Calculated properties

crystal & space group & functional & result \\
\hline
Ba$_2$Au$_5$Ga & I4mm, tetragonal & MACE-MPA-0 (machine-learned potential) & unit-cell volume 452.2 Å³; number of atoms in the cell 16 \\
ordered YTe$_{0.5}$Se$_{0.5}$ & R3m, rhombohedral & PET-OMat-S (machine-learned potential) & conventional cell volume (hexagonal axes) 320.0 Å³; number of atoms in the cell 12 \\
La$_2$O & Cmc2$_1$, orthorhombic & DFT-r2SCAN & unit cell volume (12 atoms) 312.0 Å³ \\
BaZn$_3$ & P4/mmm, tetragonal & DFT-PBEsol & cell volume 86.20 Å³; number of atoms in the cell 4; volume per atom 21.55 Å³ \\
BiInTe$_2$ & R-3m, rhombohedral & HSEsol & cell volume (hexagonal axes, 12 atoms) 387.4 Å³ \\
LiSiON & P3m1, trigonal & DFT-r2SCAN & volume of the unit cell (4 atoms) 37.48 Å³ \\
SrLa$_2$Ti$_2$O$_7$ & I4/mmm, tetragonal & DFT-r2SCAN & cell volume 315.6 Å³; number of atoms in the cell 24 \\
CsRbCa$_2$As$_2$ & P4mm, tetragonal & PET-OMat-S (machine-learned potential) & conventional cell volume 221.7 Å³; number of formula units Z 1 \\